Computed values

HSE run on tetragonal Si (P4_2/mnm) finished: computed electronic band gap = 1.85 eV; vs experimental value: Si (phase not stated): band gap = 1.12 eV (indirect, intrinsic)
r²SCAN run on tetragonal LaAu3Sb2 (P4/nmm) finished: computed electronic band gap = 0.00 eV
HSE run on triclinic Hg2AlSBr2 (P-1) finished: computed electronic band gap = 1.93 eV
HSE run on tetragonal BaAuTeF (P4/nmm) finished: computed electronic band gap = 1.46 eV